Calculations on orthorhombic SbAs₃ (Pmm2) with DFT-r2SCAN yield an interband contribution to ε_2 at 3 eV of 25 and an interband contribution to ε_2 at 5 eV of 8.0.
With DFT-r2SCAN, we obtain for monoclinic Sr₂AgZn₃ (Cm) a mean atoms-in-molecules (AIM) charge on Sr of 1.31 e, a mean atoms-in-molecules (AIM) charge on Ag of -0.90 e and a mean atoms-in-molecules (AIM) charge on Zn of -0.57 e.